First-principles data

Formula & Space group & System & Functional & Remark & Result \\
\hline
V3O5F & Pm, monoclinic & - & r²SCAN+U & - & electron effective mass along [100] 1.1 m_e; electron m* (∥ b) 3.0 m_e; out-of-plane (⊥ ab) electron effective mass m* 16 m_e \\
Ru3Ga2B2 & Cmmm, orthorhombic & - & hybrid DFT (HSE06) & without LO-TO splitting & highest optical phonon frequency at Γ 816 cm⁻¹ \\
Mn2Fe3Cr(PO4)6 & P1 & - & r²SCAN+U shifted to the HSE06 gap & - & refractive index n (λ → ∞) 2.10; ε∞ 4.41; real part of the complex refractive index at 589 nm 2.22; optical birefringence (λ → ∞) 0.392; birefringence Δn at 589 nm 0.826; direct absorption edge (α = 1 μm⁻¹) 1.17 eV \\
FrLa2AgS4 & Cmcm, orthorhombic & - & hybrid DFT (HSE06) & - & calculated lowest direct bandgap 2.33 eV; bandgap calculated with spin–orbit coupling (SOC) 2.30 eV; calculated Eg^dir (with SOC) 2.30 eV \\
LaRhPdSn & P-6m2, hexagonal & - & DFT (r2SCAN) & - & Vzz(Rh) 5.14 ×10²¹ V/m²; ηQ(Rh) 0.00; Vzz(Pd) 4.47 ×10²¹ V/m²; ηQ(Pd) 0.00; Pd NQCC (absolute value) 71.4 MHz; highest NQR transition frequency for Pd 21.4 MHz \\
Sr2NiPd3Sn4 & P-4m2, tetragonal & - & DFT (r2SCAN) & - & intraband plasma frequency 4.81 eV; square root of the mean-square Fermi velocity 6.53 ×10⁵ m/s; λ × ρ0 14.2 ×10⁻¹⁶ Ω m²; ħω_p,min 3.18 eV; highest plasma frequency ωp in any direction 5.45 eV; resistivity–mean free path product along the best axis 10.9 ×10⁻¹⁶ Ω m² \\
farringtonite-type MgCo2(PO4)2 & - & temp. 600 K & r²SCAN+U & - & lattice thermal conductivity along the a axis within a single 100 nm grain 2.6 W m-1 K-1; lattice thermal conductivity along the b axis within a single 100 nm grain 1.7 W m-1 K-1; lattice thermal conductivity κL of an individual 100 nm crystallite along the c axis 2.4 W m-1 K-1 \\
LiIn2SnBr5 & Cmc2_1, orthorhombic & - & r²SCAN+rVV10 & - & average Bader volume per Li atom 3.8 Å3; average Bader volume per In atom 29.5 Å3; average Bader volume per Sn atom 25.2 Å3; average Bader volume per Br atom 37.3 Å3 \\